First-principles data

Task: estimate the PET-OMat-S (machine-learned potential) result for Co₆ZrP₄ in P6̄m2, #187 (-1.2% isotropic strain within the (101̄0) plane).
Answer: energy relative to the unstrained structure 4.069 meV/atom and mean in-plane stress σ_∥ (positive = tensile) -4.845 GPa

Task: estimate the r2SCAN result for ZnAu₂CuMg₂Sc₂ in P4̄m2, #115.
Answer: mean net atomic charge of Sc from Bader analysis 1.57 e, mean net atomic charge of Mg from Bader analysis 1.57 e, mean net atomic charge of Cu from Bader analysis -1.06 e, mean net atomic charge of Au from Bader analysis -2.17 e and mean net atomic charge of Zn from Bader analysis -0.88 e

Task: estimate the r2SCAN+U result for CrMnYO₆ in P3̄1c, #163.
Answer: Curie temperature 144 K, mean-field estimate of the ordering temperature 219 K, θ_CW 121 K, spin wave (SW) bandwidth W_SW 143 meV, spin-wave stiffness constant D 109 meV Å² and exchange stiffness coefficient 1.7 pJ/m

Q: What does r2SCAN give for Ge(111) covered by CrP₂?
A: The interfacial energy γ is 1.33 J/m2.

Task: estimate the r2SCAN+U result for TiMnBi₂O₆ in R3, #146 (remark: without LO-TO splitting).
Answer: maximum zone-center phonon frequency (no LO-TO splitting) 665 1/cm

Q: What does PBEsol give for AgCuAl₂O₄ in P6̄m2, #187?
A: The elastic constant C33 is 535.3 GPa, the elastic constant C44 is 25.97 GPa and the isotropic Poisson ratio (VRH) is 0.323.

Task: estimate the r2SCAN result for CuSc₂N in Cmcm, #63.
Answer: interband ε_2 at 3 eV 7.3 and interband ε_2 at 5 eV 6.6

Task: estimate the r2SCAN result for the nitrogen interstitial (Nᵢ) in melt-quenched amorphous La₁₈.₁₈Hf₁₈.₁₈O₆₃.₆₄ (mean value for the sites sampled) (remark: the same calculation in HSE06 failed its lab check; a learned potential made the glass).
Answer: charge-state transition level (+1/0) referenced to the VBM 1.64 eV, charge-state transition level (0/-1) referenced to the VBM 1.70 eV, charge-state transition level (-1/-2) referenced to the VBM 2.34 eV, charge-state transition level (-2/-3) referenced to the VBM 1.69 eV, charge-state transition level (+1/-1) referenced to the VBM 1.67 eV and charge-state transition level (-1/-3) referenced to the VBM 2.01 eV

Task: estimate the r2SCAN with HSE06 band edges result for a fluorine dopant on a sulfur site (FS) in CdHgMg₂S₄ in I4̄2m, #121 (at the chemical potential limit most favorable to the defect) (remark: further charges may be stable).
Answer: formation energy in the +1 charge state with the Fermi level at the valence band maximum -0.24 eV and formation energy in the -1 charge state with the Fermi level at the valence band maximum 3.59 eV

Task: estimate the r2SCAN result for TlThF5 in P21/c.
Answer: second-order elastic constant C11 40.4 GPa, second-order elastic constant C12 24.1 GPa, second-order elastic constant C13 42.8 GPa, second-order elastic constant C22 93.3 GPa, second-order elastic constant C23 52.7 GPa and second-order elastic constant C33 119 GPa

Q: What does HSE06 with spin-orbit coupling give for In₄Sb₃As in P4̄3m, #215?
A: The HSE06 band gap including spin–orbit coupling is 0.00 eV and the signed inversion gap at the HSE06 level (positive if normal, negative if inverted) is -0.03 eV.

Q: What does PBEsol give for BaSe₂ (barium diselenide) in C2/c, #15?
A: The average nearest-neighbor distance for selenium atoms is 2.445 Å.

Q: What does r2SCAN+rVV10 give for CuZnO₃H₃Cl in P2₁/m, #11?
A: The net spin moment is 0.0 Bohr magnetons per atom.

Q: What does r2SCAN give for the 193Ir Mössbauer spectrum of Y3Zr7Ir4 in C2/m?
A: The ⟨δ⟩ relative to Ir metal is 2.39 mm/s.

Task: estimate the r2SCAN result for RuSi₆₄ in P4̄3m, #215.
Answer: second-order elastic constant C11 166 GPa, second-order elastic constant C12 63.3 GPa and second-order elastic constant C44 78.5 GPa

Q: What does r2SCAN give for IrRuBaP₂ in I4̄m2, #119?
A: The average Bader volume per Ba atom is 25.8 Å3, the average Bader volume per Ru atom is 16.6 Å3, the average Bader volume per Ir atom is 19.4 Å3 and the average Bader volume per P atom is 19.2 Å3.

Q: What does HSE06+BSE give for MgP₂O₆ (magnesium metaphosphate) in P3̄1m, #162?
A: The E_b^exc of the direct-exciton ground state is 0.679 eV, the lowest optically allowed excitonic transition energy is 7.969 eV and the index of refraction n at a wavelength of 589 nm accounting for electron-hole attraction is 1.776.
When MgP2O6 (amorphous) is measured, the refractive index is 1.4974 (at 546.06 nm, melt-quenched glass).

Q: What does HSE06 give for C₂₄H₂₄MnN₆O₈S₂ in P1̄, #2?
A: The calculated E_g^dir is 2.49 eV.

Q: What does r2SCAN give for IrGaInO₆ in P3̄1c, #163?
A: The volume per atom is 11 Å3/atom.

Q: What does r2SCAN give for Zr2Ir2Ge in C2/c?
A: The ε_1 at 633 nm is 4.3 and the imaginary relative permittivity (2nk) at 633 nm is 22.

Task: estimate the r2SCAN result for PtYAs in P6₃/mmc, #194.
Answer: mean net atomic charge of Y from Bader analysis 1.85 e, mean net atomic charge of Pt from Bader analysis -1.19 e and mean net atomic charge of As from Bader analysis -0.66 e

Q: What does r2SCAN give for Sn₃Pd₂RhYLa₂ in Amm2, #38?
A: The mean net atomic charge of La from Bader analysis is 1.44 e, the mean net atomic charge of Y from Bader analysis is 1.70 e, the mean net atomic charge of Rh from Bader analysis is -1.11 e, the mean net atomic charge of Pd from Bader analysis is -1.29 e and the mean net atomic charge of Sn from Bader analysis is -0.30 e.

Q: What does PBEsol give for Sc2Zn in I4/mmm?
A: The volume per atom is 20 Å3/atom.

Task: estimate the HSE06 result for KRbO₂ in Aem2, #39 (SL with (m, n) = (1, 1)).
Answer: calculated E_gap 3.8 eV

Task: estimate the r2SCAN+rVV10 result for CsSrSmCl6 in P-31c (remark: 4f levels left out).
Answer: ΔE_hull 73 meV/atom and mass per unit volume 2.92 g/cc

Task: estimate the r2SCAN result for Ba₃P₃O₁₀Br in P2₁2₁2₁, #19.
Answer: ΔE_hull 0.0 meV/atom, cohesive energy of the solid 5.61 eV atom⁻¹ and mass per unit volume 4.31 g/cc

Q: What does G0W0 with spin-orbit coupling give for TlNbO₃ (thallium niobate) in P4mm, #99?
A: The calculated E_gap is 2.6 eV.

Q: What does r2SCAN give for a (201)-oriented CoNb₄Si surface in P4/mcc, #124 (spin polarisation off)?
A: The surface energy per unit area is 2.7 J/m2.

Q: What does HSE06 give for LiGe2P3 in Imm2?
A: The bulk modulus K is 61 GPa.

Task: estimate the r2SCAN result for Na₂RbBO₃ in Pmmn, #59.
Answer: number of 4p electrons per rubidium atom in filled states 5.9, normalized first moment of the occupied Rb 4p projected density of states about the VBM -10.40 eV, number of 2p electrons per boron atom in filled states 1.1, normalized first moment of the occupied B 2p projected density of states about the VBM -4.03 eV, number of 2p electrons per oxygen atom in filled states 5.2 and normalized first moment of the occupied O 2p projected density of states about the VBM -2.38 eV

Q: What does r2SCAN+rVV10 give for Sr₂BaAsN in P4/mmm, #123?
A: The bulk modulus K is 50 GPa.

Task: estimate the r2SCAN result for Cs₃B₁₂H₁₂Cl in R3̄m, #166.
Answer: number of 5p electrons per cesium atom in filled states 6.0, normalized first moment of the occupied Cs 5p projected density of states about the VBM -6.34 eV, number of 2p electrons per boron atom in filled states 2.4, number of 1s electrons per hydrogen atom in filled states 1.0, normalized first moment of the occupied H 1s projected density of states about the VBM -2.82 eV and number of 3p electrons per chlorine atom in filled states 5.8